Computed values

Task: estimate the DFT-HSE06 result for MgTe₂ (magnesium ditelluride) (Pnnm, orthorhombic).
Answer: calculated band gap 1.45 eV

Task: estimate the HSE06+D3(BJ) result for C₂₈H₃₂CdO₉ (C2, monoclinic) (at a pressure of 1.5 GPa).
Answer: calculated band gap 3.65 eV

Task: estimate the DFT-PBEsol result for Ir₃Li (P4/mmm, tetragonal) (constrained to the Ir₃Zn lattice).
Answer: calculated band gap 0.00 eV

Q: What does DFT-HSE06 give for Ca₂Zn₃S₄Te (R3m, rhombohedral)?
A: The calculated band gap is 1.12 eV.

Q: What does DFT-PBEsol give for In2Sn7 (P-31m) (-0.5% biaxial strain in the (0001) plane)?
A: The calculated band gap is 0.00 eV.

Task: estimate the DFT-HSE06 result for Sr₆Ir₅O₁₅ (R32, rhombohedral).
Answer: calculated band gap 1.39 eV

Q: What does DFT-HSE06 give for SrY2S4 (Cmcm)?
A: The calculated band gap is 2.24 eV.
As measured, SrY2S4 (orthorhombic, Pnma) has a band gap of 3.1 eV.

Task: estimate the r²SCAN+rVV10 result for In₂Ti₂O₇ (Fd3̄m, cubic).
Answer: calculated band gap 1.06 eV

Task: estimate the GW (G0W0 from PBE) result for hydrogen bromide phase III ((001) plane strained biaxially by +2.4%, remaining dimensions unchanged).
Answer: calculated band gap 7.28 eV

Task: estimate the DFT-HSE06 result for (C₆H₈N₄)I₂ (C2/m, monoclinic).
Answer: calculated band gap 3.82 eV

Task: estimate the r²SCAN+D4 result for GeSiAs₂ (P3m1, trigonal).
Answer: calculated band gap 0.39 eV

Q: What does DFT-r2SCAN give for Mo₃WO₁₂ (P1, triclinic) (under biaxial strain of +3% in the (001) plane)?
A: The calculated band gap is 1.87 eV.

Task: estimate the WC result for TiAgAl₂ (P4/mmm, tetragonal).
Answer: calculated band gap 0.00 eV

Q: What does DFT-HSE06 give for AcInO₂Se (P2₁/m, monoclinic)?
A: The calculated band gap is 2.56 eV.

Q: What does DFT-HSE06 give for Al₂WO₆ (P4₂/mnm, tetragonal)?
A: The calculated band gap is 3.14 eV.

Task: estimate the DFT-HSE06 result for tetragonal gadolinium molybdate.
Answer: calculated band gap 5.09 eV

Q: What does HSEsol give for Bi₂Mg₂₃Hg₈Te₃₁ (Pm, monoclinic)?
A: The calculated band gap is 1.02 eV.

Q: What does DFT-r2SCAN give for Sr₆Zn₂Sn (Immm, orthorhombic)?
A: The calculated band gap is 0.00 eV.

Q: What does DFT-PBEsol give for KLi2Sb (R3m)?
A: The calculated band gap is 0.41 eV.

Task: estimate the DD-RSH-CAM+SOC result for CaAlSiO4F (C2/c).
Answer: calculated band gap 9.77 eV

Q: What does DD-r²SCANH give for RbTlPdF₃Br (Pm, monoclinic) (under biaxial strain of +1% in the (001) plane)?
A: The calculated band gap is 4.54 eV.

Task: estimate the DFT-r2SCAN result for Ti₄NbZn₃ (Pmmm, orthorhombic).
Answer: calculated band gap 0.00 eV

Task: estimate the rev-vdW-DF2 result for VSn₂SSe₅ (P3m1, trigonal).
Answer: calculated band gap 0.00 eV

Q: What does DFT-HSE06 give for C₁₃H₁₄FNO₆ (P1̄, triclinic)?
A: The calculated band gap is 3.60 eV.

Task: estimate the DFT-HSE06 result for Ba₂AgSb (Fm3̄m, cubic).
Answer: calculated band gap 0.48 eV

Q: What does HSE06+D3(BJ) give for HgN6 (P21/c) (+1.5% biaxial strain in the (100) plane)?
A: The calculated band gap is 3.63 eV.

Task: estimate the DFT-HSE06 result for Ca₄Cu₄SbAs₃ (I4mm, tetragonal) (remark: doubtful).
Answer: calculated band gap 0.31 eV

Q: What does DFT-HSE06 give for Cs₂LaNp₃O₁₂ (R3̄m, rhombohedral)?
A: The calculated band gap is 2.38 eV.

Task: estimate the N12-SX result for MgCd₄ZnSe₆ (P3m1, trigonal).
Answer: calculated band gap 1.85 eV

Task: estimate the DFT-HSE06 result for Ca₂Zr₃O₈ (C2/m, monoclinic).
Answer: calculated band gap 5.46 eV

Q: What does r²SCAN+rVV10 give for HfTeSe (C2/m)?
A: The calculated band gap is 0.07 eV.

Task: estimate the DFT-PBEsol result for Zn₂Mg₂SeTe₃ (R3m, rhombohedral).
Answer: calculated band gap 1.47 eV